Calculated properties

| formula | space group | case | functional | optimised power factor S²σ for hole doping (directional mean, model calibrated on full matrix elements) [μW/(cm K²)] |
|---|---|---|---|---|
| Ga3InSe4 | P3m1 | carriers: holes | a model fitted to full electron-phonon transport (PBEsol, on bands fitted to HSE06's, with spin-orbit coupling) | 7.6 |